Calculated properties

crystal	symmetry	case	theory	remark	result
In1 Pt5	No. 189	-	PET-OMat-S (machine-learned potential)	-	minimum optical phonon frequency ω_min at the Γ point (imaginary modes negative) 44.26 cm^-1
Hf2 S2 Se4 Zr1	No. 12	-3% isotropic strain within the (001) plane	r2SCAN+D3(BJ)	-	minimum optical phonon frequency ω_min at the Γ point (imaginary modes negative) 55.79 cm^-1
Ag2AlBS4	I-4	-0.75% biaxial strain in the (001) plane	GGA-PBEsol	-	minimum optical phonon frequency ω_min at the Γ point (imaginary modes negative) 35.81 cm^-1; mean electronic dielectric constant ε_∞ 7.066; long-wavelength index of refraction (isotropic average) 2.658; refractive index difference n_e − n_o -0.088
Cu1 O6 Pb4 Zn1	No. 12	using the Ba4ZnCuO6 cell parameters	SevenNet-l3i5 (machine-learned potential)	-	minimum optical phonon frequency ω_min at the Γ point (imaginary modes negative) -182.5 cm^-1
Al2 Au1 Ni1	No. 160	-	EAM (force field)	doubtful: it relaxed to a cell whose proportions differ from the given one's by over 8%	minimum optical phonon frequency ω_min at the Γ point (imaginary modes negative) 64.11 cm^-1
YCrF6	R-3	-1.5% biaxial strain in the (0001) plane	GGA-PBEsol	-	minimum optical phonon frequency ω_min at the Γ point (imaginary modes negative) 43.58 cm^-1
Mg1 O2 Zn1	No. 12	at 2.5 gigapascals	GGA-PBEsol	-	minimum optical phonon frequency ω_min at the Γ point (imaginary modes negative) 139.3 cm^-1; orientation-averaged phonon thermal conductivity at 300 K 9.808 W/m·K; directionally averaged lattice thermal conductivity at 300 K without isotope scattering 9.976 W/m·K
O4 Sn3 Zn1	No. 38	-3% isotropic strain within the (001) plane	HSE06+D3	-	minimum optical phonon frequency ω_min at the Γ point (imaginary modes negative) 80.45 cm^-1
La2 Mg1 O6 Zr1	No. 148	using the MgLa2TiO6 cell parameters	MACE-MPA-0 (machine-learned potential)	-	minimum optical phonon frequency ω_min at the Γ point (imaginary modes negative) -52.32 cm^-1
Heusler Co2MnGa	No. 225	-2% isotropic strain within the (111) plane	HSE	doubtful	minimum optical phonon frequency ω_min at the Γ point (imaginary modes negative) 179.4 cm^-1
O6 Pb1 Sn2 Sr1	No. 146	[0001] axis strained uniaxially by -0.8%	r²SCAN	-	minimum optical phonon frequency ω_min at the Γ point (imaginary modes negative) 92.13 cm^-1; mean electronic dielectric constant ε_∞ 4.291; long-wavelength index of refraction (isotropic average) 2.071; refractive index difference n_e − n_o -0.025
Li1 Sn1 Zn1	No. 216	-	PET-OMAD-S (machine-learned potential)	-	minimum optical phonon frequency ω_min at the Γ point (imaginary modes negative) 99.38 cm^-1
As1 Te1	No. 139	-	GGA-PBEsol	-	minimum optical phonon frequency ω_min at the Γ point (imaginary modes negative) 78.19 cm^-1
Ca2 Ga1 Si3	No. 25	-	GGA-PBEsol	-	minimum optical phonon frequency ω_min at the Γ point (imaginary modes negative) -40.22 cm^-1
Co1 O4 Ti1 V1	No. 8	-	MACE-MPA-0 (machine-learned potential)	-	minimum optical phonon frequency ω_min at the Γ point (imaginary modes negative) 39.95 cm^-1
Mg2Hg6S5Se3	P3m1	-	PET-OMat-S (machine-learned potential)	-	minimum optical phonon frequency ω_min at the Γ point (imaginary modes negative) 15.49 cm^-1